Simulation summary

SnSiO4 (Cmmm) | MACE-MPA-0 (machine-learned potential) | unit cell volume 122.6 Å³ | number of atoms in the cell 12 | volume per atom 10.21 Å³
Ti5BiSb4 (P-3m1) | r2SCAN | unit cell volume 448.2 Å³ | number of atoms in the cell 20